Computed values

Within WC, Nb$_3$Zn (Pm$\bar{3}$m) (constrained to the Zr$_3$Zn lattice) is found to have a lowest optical phonon at the zone centre (negative if imaginary) of 134.1 cm⁻¹.